Ru2NiZrB2 (Cmmm) / r2SCAN / ρ 8.74 g/cm³ / atomisation energy per atom 6.45 eV/atom / density of states at the Fermi energy 0.433 per eV per atom
IrUGe (P-62m) / r2SCAN / enthalpy of formation -0.72 eV/atom
GaCaGeH (P3m1) / HSE06@PBE / computed bandgap 0.88 eV
Au2Mg2Ba (I4/mmm) / PBE / ρ 7.46 g/cm³ / decomposition energy ΔE_d (compound minus competing phases) -32 meV per atom / atomisation energy per atom 2.83 eV/atom / density of states at the Fermi energy 0.46 per eV per atom
MnRb2Cl6 (Fm-3m) / r2SCAN+U+rVV10 fit to orders / magnon bandwidth from energy mapping 2 meV / θ_CW (fit to energies of magnetic configurations) -21 K / spin-wave speed c from a spin model fitted to the energies of magnetic orderings 1.8 km s⁻¹; vs measured: Curie-Weiss temperature -26 K (K2PtCl6 type)
NaPd3H4 (Cmmm) / r2SCAN / ρ 7.86 g/cm³ / decomposition energy ΔE_d (compound minus competing phases) 78 meV per atom / atomisation energy per atom 2.98 eV/atom / density of states at the Fermi energy 0.15 per eV per atom
rock salt SrTe (Fm-3m), at a pressure of 1 GPa / PBEsol / average κ_L at room temperature 10.91 W/(m K) / directionally averaged lattice thermal conductivity at room temperature without isotope scattering 11.26 W/(m K)
Ga3MnZr5 (P6_3/mcm), double counting: fixed, kelvin: 600 / PBEsol+DMFT at 600 K with a fixed double counting, paramagnetic / energy gap from paramagnetic DMFT 0.0 eV / maximum persistent local moment μ_loc (one Cartesian component, paramagnetic DMFT) 3.8 Bohr magnetons / largest instantaneous local magnetic moment along one axis from DMFT 3.91 Bohr magnetons
Li2Ni3CuGe2 (P-4m2) / r2SCAN / ρ 7.27 g/cm³ / atomisation energy per atom 3.87 eV/atom / density of states at the Fermi energy 0.49 per eV per atom
CaF (P4/nmm) / r2SCAN / magnetic moment 0.00 Bohr magnetons per atom
rock-salt RbCl (Fm-3m) / PBEsol / ρ 2.863 g/cm³ / mean distance to the closest neighbouring atom 3.273 Å / cell length a 6.546 Å / mean distance d_avg of the 6 nearest atoms from the Rb site 3.273 Å; vs measured: density 2.797 g/cm³ (cubic, single crystal, 300 K), a = 6.581 Å (NaCl structure, 300 K)
RbYTe4 (P4/nbm) / r2SCAN / r2SCAN-calculated ε_inf 8.83